| Crystal | Symmetry | Case | Functional | Remark | Result |
|---|---|---|---|---|---|
| hexagonal Cu1 Ga2 O6 Si1 | P-6m2 | - | PBEsol | - | density of states within about 0.2 eV of the Fermi energy 0.219 states/eV per atom |
| Ti2Cd | I4/mmm | - | HISS+SOC | - | density of states within about 0.2 eV of the Fermi energy 0.283 states/eV per atom; avg. Fermi velocity v_F 3.572 10⁵ m/s |
| trigonal Ba1 Pd2 Sb2 Zr1 | P-3m1 | - | SCAN | - | density of states within about 0.2 eV of the Fermi energy 0.447 states/eV per atom |
| monoclinic Cu2 Hg1 S1 Se1 Sn1 Te2 | Cm | - | PBEsol | - | density of states within about 0.2 eV of the Fermi energy 0.108 states/eV per atom; G_Hill 19.95 GPa; aggregate Young's modulus Y (VRH) 53.70 GPa; ν (Hill average) 0.346; longitudinal acoustic velocity (polycrystalline average) 3.599 km s⁻¹; polycrystalline transverse sound velocity 1.748 km s⁻¹ |
| MgZn2SeTe2 | Immm | - | WC | - | density of states within about 0.2 eV of the Fermi energy 0.243 states/eV per atom |
| trigonal Hf3 S2 Se3 Te1 | P3m1 | -2.4% biaxial strain in the (0001) plane | LDA | - | density of states within about 0.2 eV of the Fermi energy 0.176 states/eV per atom; strain energy E_s 12.64 meV per atom; mean in-plane normal stress in the tension-positive convention -3.951 GPa |
| tetragonal Cr2 Mn3 V1 | P4/mmm | +2.25% shear strain between [001] and [110] | SOGGA | - | density of states within about 0.2 eV of the Fermi energy 1.351 states/eV per atom |
| hexagonal YSi2 | - | +1.6% uniaxial strain along [0001], other dimensions held | AM05 | - | density of states within about 0.2 eV of the Fermi energy 0.580 states/eV per atom; avg. Fermi velocity v_F 7.013 10⁵ m/s |
| orthorhombic As1 Bi1 Ga1 La1 | C2221 | at 2 GPa | HSE06 | doubtful: the k-mesh, or the interpolation on it, may be too coarse | density of states within about 0.2 eV of the Fermi energy 0.016 states/eV per atom |
| tetragonal Ni2 V3 | I4/mmm | - | LDA | - | density of states within about 0.2 eV of the Fermi energy 0.932 states/eV per atom |
| tetragonal Bi1 Sb1 W1 | I4/mmm | +1.6% uniaxial strain along [001] | r2SCAN+rVV10 | - | density of states within about 0.2 eV of the Fermi energy 0.393 states/eV per atom; strain energy E_s 0.866 meV per atom; uniaxial stress σ (positive in tension) 0.854 GPa |
| tetragonal Ag1 Ba1 Sn3 | I4mm | - | WC | - | density of states within about 0.2 eV of the Fermi energy 0.268 states/eV per atom |
| monoclinic N5 Sn4 | C2/m | - | HSE06 | - | density of states within about 0.2 eV of the Fermi energy 0.158 states/eV per atom |
| tetragonal Cr1 Mo2 Ta3 | P4/mmm | on the lattice of Ta3WMo2 | PBEsol | - | density of states within about 0.2 eV of the Fermi energy 0.860 states/eV per atom |
| tetragonal Ca1 P2 Pd1 Rh1 | I-4m2 | - | r2SCAN | - | density of states within about 0.2 eV of the Fermi energy 0.482 states/eV per atom; polarization-averaged intraband plasma energy 3.886 eV; free-carrier plasma energy in the ab plane 2.906 eV; Drude plasma energy ħω_p along the c axis 5.332 eV; bulk resistivity × MFP, directional mean 18.29 10⁻¹⁶ Ω m²; bulk resistivity × MFP, basal plane 29.31 10⁻¹⁶ Ω m² |
| orthorhombic Hf1 Si6 W2 | C222 | - | AM05 | doubtful: the average over energy may be far from the value at the Fermi level itself, and can even change the other way | density of states within about 0.2 eV of the Fermi energy 0.275 states/eV per atom |
| tetragonal Mg1 Ni1 | P4/mmm | - | r2SCAN | - | density of states within about 0.2 eV of the Fermi energy 0.409 states/eV per atom; avg. Fermi velocity v_F 5.563 10⁵ m/s |
| IrB | P63/mmc | - | rSCAN | - | density of states within about 0.2 eV of the Fermi energy 0.141 states/eV per atom |
| mitrofanovite Pt3Te4 | - | at 2 GPa | TPSS | - | density of states within about 0.2 eV of the Fermi energy 0.320 states/eV per atom |
| tetragonal Ag3 Ba1 Zn1 | I4mm | - | HSE06 | - | density of states within about 0.2 eV of the Fermi energy 0.354 states/eV per atom; G_Hill 9.74 GPa; aggregate Young's modulus Y (VRH) 27.23 GPa; second-order elastic constant C11 67.10 GPa; second-order elastic constant C12 21.90 GPa; second-order elastic constant C13 40.88 GPa |
| orthorhombic Ge1 Ti1 V1(100) | Pnma | 13.2 Å film | rMS-RPBEl | - | density of states within about 0.2 eV of the Fermi energy 0.731 states/eV per atom |
| tetragonal Mn1 Pd8 | I4/mmm | -1.5% biaxial strain in the (110) plane, other dimensions held | r2SCAN | - | density of states within about 0.2 eV of the Fermi energy 0.861 states/eV per atom; DOS spin polarization near E_F -24.76 %; maximum site-projected spin moment 4.216 μ_B; mean in-plane normal stress in the tension-positive convention -6.107 GPa |
| TaPt2SSe5 | P3m1 | at 3 GPa | HSE06+D3(BJ) | - | density of states within about 0.2 eV of the Fermi energy 0.238 states/eV per atom |
| trigonal B3 Ga1 P4 | P3m1 | - | LDA | - | density of states within about 0.2 eV of the Fermi energy 0.107 states/eV per atom |
| MgMoIr2 | P4/mmm | - | LDA | - | density of states within about 0.2 eV of the Fermi energy 0.594 states/eV per atom; avg. Fermi velocity v_F 5.723 10⁵ m/s |
| orthorhombic Ge3 Ni2 Zr2(010) | Cmcm | 8.5 Å film | PBEsol | - | density of states within about 0.2 eV of the Fermi energy 0.709 states/eV per atom |
| orthorhombic In2 Ti1(100) | Cmmm | 8.5 Å film | PBEsol | - | density of states within about 0.2 eV of the Fermi energy 0.910 states/eV per atom |
| B2 IrAl | - | - | PBEsol | - | density of states within about 0.2 eV of the Fermi energy 0.252 states/eV per atom; G_Hill 100.6 GPa; aggregate Young's modulus Y (VRH) 265.8 GPa; second-order elastic constant C11 330.8 GPa; second-order elastic constant C12 206.3 GPa; second-order elastic constant C44 138.8 GPa |
| monoclinic N4 Ti3 V2 | C2/m | at 12 GPa | PBEsol | - | density of states within about 0.2 eV of the Fermi energy 0.272 states/eV per atom |
| hexagonal Al3 Ni2 Y1 | P6/mmm | - | LDA (VWN) | - | density of states within about 0.2 eV of the Fermi energy 0.523 states/eV per atom |
| Ti2NbZn | I4/mmm | - | r2SCAN | - | density of states within about 0.2 eV of the Fermi energy 0.999 states/eV per atom; avg. Fermi velocity v_F 2.916 10⁵ m/s |
| monoclinic Nb1 Ru3 Ta1 W1 | Pm | - | LAK | - | density of states within about 0.2 eV of the Fermi energy 0.322 states/eV per atom |